Calculated properties

Task: estimate the HSE06+SOC result for MgS/Cd0.375Mg0.625S on GaAs(110).
Answer: barrier height for electrons going from MgS to Cd0.375Mg0.625S -0.667 eV, barrier height for holes going from MgS to Cd0.375Mg0.625S -0.490 eV, theoretical energy gap of MgS 4.532 eV and theoretical energy gap of Cd0.375Mg0.625S 3.375 eV

Q: What does HSE06+SOC give for the In0.0625Al0.9375Sb/In0.25Ga0.75Sb interface on In0.25Ga0.75Sb(001)?
A: The barrier height for electrons going from In0.0625Al0.9375Sb to In0.25Ga0.75Sb is -0.718 eV, the barrier height for holes going from In0.0625Al0.9375Sb to In0.25Ga0.75Sb is -0.430 eV, the theoretical energy gap of In0.0625Al0.9375Sb is 1.47 eV and the theoretical energy gap of In0.25Ga0.75Sb is 0.320 eV.

Q: What does a dielectric-dependent hybrid+SOC give for the strontium zirconate/strontium stannate interface on SrZrO3(001) (remark: this method failed a lab check: barrier for electrons)?
A: The barrier height for electrons going from SrZrO3 to SrSnO3 is -1.97 eV.

Task: estimate the HSE06+SOC result for the In0.4375Ga0.5625As/In0.3125Al0.5625Ga0.125As interface on In0.25Ga0.75As(001).
Answer: barrier height for electrons going from In0.4375Ga0.5625As to In0.3125Al0.5625Ga0.125As 0.603 eV, barrier height for holes going from In0.4375Ga0.5625As to In0.3125Al0.5625Ga0.125As 0.327 eV, theoretical energy gap of In0.4375Ga0.5625As 0.747 eV and theoretical energy gap of In0.3125Al0.5625Ga0.125As 1.68 eV

Q: What does HSE06+SOC give for Zn0.1875Cd0.8125Se/Al0.75Ga0.25Sb on ZnTe(110) (remark: this method failed a lab check: barrier for electrons)?
A: The barrier height for electrons going from Zn0.1875Cd0.8125Se to Al0.75Ga0.25Sb is 1.21 eV.

Task: estimate the a dielectric-dependent hybrid+SOC result for the potassium tantalate/Ca0.5Pb0.5SnO3 interface on SrTiO3(001) (remark: this method failed a lab check: barrier for electrons).
Answer: barrier height for electrons going from KTaO3 to Ca0.5Pb0.5SnO3 0.725 eV

Task: estimate the HSE06+SOC result for InP/InAs0.6875P0.3125 on InP(110).
Answer: barrier height for electrons going from InP to InAs0.6875P0.3125 -0.254 eV, barrier height for holes going from InP to InAs0.6875P0.3125 -0.471 eV, theoretical energy gap of InP 1.384 eV and theoretical energy gap of InAs0.6875P0.3125 0.660 eV

Task: estimate the HSE06+SOC result for the In0.125Ga0.875As/germanium interface on GaAs(110) (remark: this method failed a lab check: barrier for electrons).
Answer: barrier height for electrons going from In0.125Ga0.875As to Ge 0.102 eV

Q: What does HSE06+SOC give for the InAs0.75Sb0.25/GaP0.0625Sb0.9375 interface on InAs0.875Sb0.125(001)?
A: The barrier height for electrons going from InAs0.75Sb0.25 to GaP0.0625Sb0.9375 is 0.715 eV, the barrier height for holes going from InAs0.75Sb0.25 to GaP0.0625Sb0.9375 is -0.315 eV, the theoretical energy gap of InAs0.75Sb0.25 is 0.0578 eV and the theoretical energy gap of GaP0.0625Sb0.9375 is 0.457 eV.

Q: What does HSE06+SOC give for the GaAs0.375Sb0.625/aluminum arsenide interface on In0.1875Ga0.8125As(001)?
A: The barrier height for electrons going from GaAs0.375Sb0.625 to AlAs is -0.102 eV, the barrier height for holes going from GaAs0.375Sb0.625 to AlAs is 1.27 eV, the theoretical energy gap of GaAs0.375Sb0.625 is 0.725 eV and the theoretical energy gap of AlAs is 1.89 eV.

Q: What does HSE06+SOC give for the Si0.46875Ge0.53125/Si0.25Ge0.75 interface on Si0.5Ge0.5(110)?
A: The barrier height for electrons going from Si0.46875Ge0.53125 to Si0.25Ge0.75 is 0.083 eV, the barrier height for holes going from Si0.46875Ge0.53125 to Si0.25Ge0.75 is -0.239 eV, the theoretical energy gap of Si0.46875Ge0.53125 is 0.970 eV and the theoretical energy gap of Si0.25Ge0.75 is 0.815 eV.

Q: What does HSE06+SOC give for the ZnS0.4375Se0.125Te0.4375/ZnSe0.8125Te0.1875 interface on GaAs(001)?
A: The barrier height for electrons going from ZnS0.4375Se0.125Te0.4375 to ZnSe0.8125Te0.1875 is -0.256 eV, the barrier height for holes going from ZnS0.4375Se0.125Te0.4375 to ZnSe0.8125Te0.1875 is 0.129 eV, the theoretical energy gap of ZnS0.4375Se0.125Te0.4375 is 2.13 eV and the theoretical energy gap of ZnSe0.8125Te0.1875 is 2.01 eV.

Q: What does HSE06+SOC give for AlAs0.9375P0.0625/In0.1875Al0.8125As on GaAs(001)?
A: The barrier height for electrons going from AlAs0.9375P0.0625 to In0.1875Al0.8125As is 0.071 eV, the barrier height for holes going from AlAs0.9375P0.0625 to In0.1875Al0.8125As is -0.210 eV, the theoretical energy gap of AlAs0.9375P0.0625 is 1.987 eV and the theoretical energy gap of In0.1875Al0.8125As is 1.848 eV.

Q: What does HSE06+SOC give for Al0.0625Ga0.9375Sb/In0.0625Ga0.9375Sb on GaSb(001)?
A: The barrier height for electrons going from Al0.0625Ga0.9375Sb to In0.0625Ga0.9375Sb is -0.0885 eV, the barrier height for holes going from Al0.0625Ga0.9375Sb to In0.0625Ga0.9375Sb is -0.0521 eV, the theoretical energy gap of Al0.0625Ga0.9375Sb is 0.640 eV and the theoretical energy gap of In0.0625Ga0.9375Sb is 0.499 eV.

Q: What does HSE06+SOC give for the Hg0.3125Cd0.125Mg0.5625S0.4375Se0.5625/GaAs0.375Sb0.625 interface on InP(110) (remark: this method failed a lab check: barrier for electrons)?
A: The barrier height for electrons going from Hg0.3125Cd0.125Mg0.5625S0.4375Se0.5625 to GaAs0.375Sb0.625 is 0.397 eV.